Calculated properties

- Ir<sub>3</sub>ScB [Pm-3m, #221]: r2SCAN meta-GGA unit cell volume 69.80 Å³, number of atoms in the cell 5
- PbMgCa [Pnma, #62]: DFT-LDA unit cell volume (Z = 4) 312.2 Å³
- Ga<sub>3</sub>Pt<sub>4</sub>TaCa<sub>2</sub> [P-4m2, #115]: r2SCAN meta-GGA unit cell volume 188.9 Å³, number of atoms in the cell 10, volume per atom 18.89 Å³
- rock-salt silver monofluoride: PBE+D4 unit cell volume 122.0 Å³, number of atoms in the cell 8
- Zr<sub>5</sub>Si<sub>3</sub> [I4/mcm, #140]: r2SCAN meta-GGA unit cell volume (Z = 4) 607.7 Å³, volume per atom 18.99 Å³
- PbSi<sub>4</sub>C<sub>4</sub>Sn [P3m1, #156]: PET-OMat-S (machine-learned potential) unit cell volume 149.1 Å³, number of atoms in the cell 10
- Hg<sub>7</sub>MgSSe<sub>7</sub> [P3m1, #156]: r2SCAN meta-GGA (remark: doubtful: two programs disagree under PBEsol) unit cell volume 459.5 Å³, number of formula units Z 1
- TaRh2 [I41/amd]: r2SCAN meta-GGA unit cell volume (Z = 8) 357.4 Å³
- Ca2AgInTe4 [I-42m]: DFT (PBEsol) unit cell volume 605.2 Å³, number of atoms in the cell 16
- alpha-calcium zinc phosphate: r2SCAN meta-GGA unit cell volume 328.9 Å³, number of formula units Z 2
- Ho<sub>2</sub>TeSe<sub>2</sub> [Fddd, #70]: r2SCAN+rVV10 unit cell volume (Z = 16) 2399 Å³
- In<sub>4</sub>ScLa<sub>3</sub> [I4mm, #107]: DFT (PBEsol) unit cell volume 439.8 Å³, number of atoms in the cell 16, volume per atom 27.49 Å³
- In5Ga3As8 [C2/m]: HSE12s unit cell volume (32 atoms) 684.1 Å³
- CrWO<sub>6</sub> [P4/mmm, #123]: DFT (PBE) unit cell volume (Z = 1) 104.4 Å³, volume per atom 13.05 Å³
- Cu<sub>4</sub>Ag<sub>3</sub> [Fmmm, #69]: r2SCAN meta-GGA unit cell volume (Z = 4) 391.9 Å³
- Pd<sub>7</sub>Gd<sub>3</sub>P<sub>4</sub> [C2/m, #12]: PBE+U unit cell volume (Z = 2) 480.2 Å³